First-principles data

Co1 Mg1 O6 Te1 in P3̄1c, absolute temperature 300 K | r2SCAN+U | cubic anharmonic force as a percentage of the harmonic force at classical thermal displacements: 14 | percent 4-phonon contribution to τ⁻¹ of heat-carrying phonons: 2 | Wigner coherence term as a percentage of total κL: 4